Calculated properties

triclinic MgGa2TeSe3 [P1, no. 1]; r2SCAN+rVV10 and r2SCAN; most intense Raman peak 126 cm^-1; percentage contribution of the strongest mode to the total integrated Raman intensity 39; Raman efficiency of the strongest peak 2400 ×10⁻⁹ per cm per sr; sum of the scattering efficiencies of all Raman lines 6100 ×10⁻⁹ per cm per sr; average high-frequency dielectric constant ε∞ 6.39
trigonal AlGa5N5As [P3m1, no. 156]; rev-vdW-DF2; density of states within about 0.4 eV of the Fermi energy 0.133 states/eV per atom
Cs2Pd3Se4 [Fmmm], electrons; HSE06 + SOC; S (300 K, doping 1e+18 cm⁻³) -622 uV/K; S (300 K, doping 1e+19 cm⁻³) -425 uV/K; S (300 K, doping 1e+20 cm⁻³) -238 uV/K; S (300 K, doping 1e+21 cm⁻³) -79 uV/K
rhombohedral Pd2AlSn4 [R-3m, no. 166]; DFT (r2SCAN); absolute value of eQV_zz/h at the aluminum nucleus 11.7 MHz; frequency of the uppermost Al NQR line 3.50 MHz
monoclinic La3Rh2Ge4 [C2/m, no. 12]; DFT (r2SCAN); reflectivity (450 nm) 44 %; reflectivity (550 nm) 47 %; reflectivity (633 nm) 51 %; reflectivity (650 nm) 52 %
HfSi2 (021) with an Al (111) overlayer; r2SCAN+rVV10; ideal work of separation 1.93 J/m²; minimum interfacial distance 2.42 Å; ΔΦ (Al relative to HfSi2) -0.837 eV
triclinic C14H14CdO8 [P-1, no. 2]; r2SCAN + SOC; spin-orbit-induced spin splitting in the valence band 0.00 meV; VB spin-splitting coefficient α 0.00 eV Å; conduction-band spin splitting Δc 0.00 meV; conduction-band spin-splitting coefficient α 0.00 eV Å
tetragonal MgAg2SnSe4 [P-42m, no. 111], -3% uniaxial strain along [001]; PET-MAD-S 1.6 (machine-learned potential); wavenumber of the lowest-lying optical phonon at the Brillouin zone centre (negative if imaginary) 20.00 cm^-1
TiSb [P213], (210) surface; DFT (r2SCAN); specific surface energy 1.07 J/m²
AlSb (110) with a Ti5Al2C3 (0001) overlayer; r2SCAN+rVV10 (remark: this method failed a lab check: work of separation); ideal work of separation 2.59 J/m²
Si23.4Sr14.9O61.7 glass; r2SCAN+rVV10 (remark: a learned potential made the glass; this method failed its lab check; its conductivities tend to be low); thermal conductivity (Allen-Feldman, 300 K) 0.607 W/mK; thermal diffusivity D at room temperature 0.318 mm²/s
CaNiSnO(PO4)2 [Pnma]; r2SCAN+U; K0 78 GPa
Rb4Ni3F10 [I4/mmm]; r2SCAN+U; highest spin moment in any atom-centred sphere 1.75 μB
ScTiZr6Cu4 [I4mm], +2.4% biaxial strain in the (001) plane; hybrid DFT (HSE06); mean atomic volume 19.4 Å³ per atom
orthorhombic BaZn2Al [Cmcm, no. 63]; DFT (PBEsol); mean atomic volume 23.6 Å³ per atom
tetragonal PdFe8 [I4/mmm, no. 139]; DFT (r2SCAN); density of states within about 0.2 eV of the Fermi energy 0.516 states/eV per atom; spin polarization ratio near the Fermi energy -54.37 %; highest spin moment of any atom 2.941 μB
largely disordered Zn3Nb electrode on amorphous ZrO2, with 4.5 interfacial O atoms per nm²; r2SCAN with HSE06 band edges (remark: a learned potential made the glass; doubtful); φBp 3.627 eV
monoclinic MnHC2O3 [P21/c, no. 14]; DFT (r2SCAN); dν/dP of the highest-wavenumber mode -4.9 cm-1/GPa; Gruneisen parameter of the highest phonon mode -0.06; lowest mode Grüneisen constant from 50 cm-1 upwards -0.5; volumetric elastic modulus 47 GPa
tetragonal PtIn4 [P4/mmm, no. 123]; DFT (r2SCAN); Bader volume averaged over Pt sites 25.2 Å3; Bader volume averaged over In sites 24.7 Å3
trigonal Ca2SnTe3(01-12) [P-3m1, no. 164]; r2SCAN+rVV10; specific surface energy 0.52 J/m²
rhombohedral Li2YNpO6 [R-3, no. 148]; DFT (r2SCAN); calculated Eg 1.44 eV
trigonal ordered Zr0.5Ti0.5Fe2 [P-3m1, no. 164]; DFT (r2SCAN); net magnetization 1.18 Bohr magnetons per atom
monoclinic DyPaSe4 [C2/m, no. 12]; r2SCAN+rVV10 (remark: 4f levels left out); E_above_hull 24 meV atom⁻¹; theoretical density 6.54 g/cm^3
Rb2Te5 [C2/m], at 300 K; r2SCAN+rVV10; upper cut-off frequency enclosing 50% of the integrated spectral thermal conductivity κ(ω) for 100 nm grains 31 cm^-1; upper cut-off frequency enclosing 90% of the integrated spectral thermal conductivity κ(ω) for 100 nm grains 92 cm^-1
K2PdCl6 (111) with a SrZnO2 (001) overlayer; r2SCAN+rVV10; ideal work of separation 0.89 J/m²; minimum interfacial distance 2.31 Å; interface dipole -0.68 eV
tetragonal CaZrNi2 [P4/mmm, no. 123]; DFT (r2SCAN); Re εr at 633 nm wavelength -2.0; imaginary part of the relative permittivity at 633 nm 16
rhombohedral Cs2Zn3NpF12 [R-3m, no. 166]; r2SCAN+U; EFG Vzz (Cs) 0.34 ×10²¹ V/m²; quadrupole asymmetry parameter for cesium 0.00; absolute value of eQV_zz/h at the cesium nucleus 0.028 MHz; frequency of the uppermost Cs NQR line 0.006 MHz; EFG Vzz (Zn) 7.41 ×10²¹ V/m²; quadrupole asymmetry parameter for zinc 0.21
orthorhombic Ir5Pd [Cmmm, no. 65]; DFT (r2SCAN); ε2^inter(3 eV) 17; ε2^inter(5 eV) 5.2
P-3m1 Co2AlSi2(01-11) on F-43m LiAlSi(100); r2SCAN+rVV10; minimum interfacial distance 2.25 Å; interface dipole -0.01 eV
tetragonal Sr2TeF2 [I4/mmm, no. 139], F vacancy, in the growth that favours it most; r2SCAN with HSE06 band edges; midgap formation energy 0.46 eV
rhombohedral EuZr4S8 [R-3m, no. 166]; DFT (r2SCAN); minimum zirconium–sulfur bond distance d_min 2.57 Å; minimum europium–sulfur bond distance d_min 2.85 Å
Hf2InC MAX phase(10-10) [P63/mmc, no. 194], top layer In (out of Hf2In), then 2 Hf (out of Hf2In) and 2 C; DFT (r2SCAN); half the trace of the surface stress tensor (tensile positive) 1.6 N/m